## AuGaS₂ (No. 166), calculated at 300 K
r²SCAN results
single-grain lattice thermal conductivity κl (a axis, 100 nm grain): 3.3 W/(m K)
intragranular κ_lat along the b axis (grain size 100 nm): 3.3 W/(m K)
phonon thermal conductivity in the c direction inside one 100 nm grain: 6.3 W/(m K)

## Mn₃PdO₈ (No. 166), calculated at 300 K
r2SCAN+U+rVV10 results
single-grain lattice thermal conductivity κl (a axis, 100 nm grain): 54 W/(m K)
intragranular κ_lat along the b axis (grain size 100 nm): 54 W/(m K)
phonon thermal conductivity in the c direction inside one 100 nm grain: 2.5 W/(m K)